Simulation summary

HfTiCo2Pd2In2 [P4/nmm] (superlattice with a 2 + 2 repeat) was studied in PBEsol, where its density of states within about 0.4 eV of the Fermi level equals 0.646 states/eV per atom, its spin polarisation near the Fermi level equals 7.09 % and its largest spin moment on one atom equals 0.679 μB. W3Ta2MoAl2 [Pm] was studied in PBEsol (remark: doubtful: the average over energy may be far from the value at the Fermi level itself, and can even change the other way), where its density of states within about 0.4 eV of the Fermi level equals 0.638 states/eV per atom. Co9InSn2 [P-3m1] (fixed Co9AuSn2 cell) was studied in PBEsol, where its density of states within about 0.4 eV of the Fermi level equals 1.327 states/eV per atom, its spin polarisation near the Fermi level equals -68.06 % and its largest spin moment on one atom equals 1.695 μB. Si substituting for Al (site 3 of 4) in NiCu3Al2 [P3m1] (25% Si) was studied in PBEsol (remark: doubtful: the cells may be in different spin or electronic states, so their differences needn't come from the stated change), where its density of states within about 0.4 eV of the Fermi level equals 0.531 states/eV per atom and its net spin moment of the cell equals 0.300 μB.